SrTe3 (P4/mbm) by r²SCAN (remark: doubtful: the cell's symmetry or starting geometry may have kept it from a lower structure) -> volume of the conventional unit cell 264.6 Å³, number of atoms in the cell 8
Au2ZnSb (R3m) by HSE -> volume of the conventional unit cell (hexagonal axes) 249.8 Å³, number of atoms in the cell 12
NaHg2AlS4 (I-42m) by SOGGA11-X -> volume of the conventional unit cell (Z = 2) 396.4 Å³
Li4MoO4 (I4/m) by MACE-MPA-0 (machine-learned potential) -> volume of the conventional unit cell 203.4 Å³, number of formula units Z 2